HSE predicts that Rb2MnCl4F2 [I4/mmm] has a calculated band gap E_g of 2.2 eV.